Simulation summary

Task: estimate the r²SCAN+rVV10 result for Pnnm In4Se3(010) on P-4m2 AlInAs2(100) [zincblende (110)].
Answer: ideal work of separation 0.631 J/m², shortest distance across the interface 2.43 Å and interface dipole -0.461 eV

Task: estimate the r²SCAN+rVV10 result for TiAl (101)/tetragonal zirconia-structured ZrO₂ (101) (remark: this method failed a lab check: a work of adhesion's change between two substrates).
Answer: ideal work of separation 1.68 J/m², work of adhesion (capped at twice the metal surface energy) 1.68 J/m² and wetting angle 100 °

Q: What does r²SCAN+rVV10 give for the rhombohedral Bi (0001)/fcc Cu (111) interface?
A: The ideal work of separation is 1.23 J/m², the shortest distance across the interface is 2.62 Å and the contact potential difference Φ(film) − Φ(substrate) is -0.77 eV.

Q: What does r²SCAN+rVV10 give for the cubic antiperovskite Na₃OCl (100)/B3 AlSb (100) interface, fit 2?
A: The ideal work of separation is 2.61 J/m², the shortest distance across the interface is 1.72 Å and the interface dipole is -1.44 eV.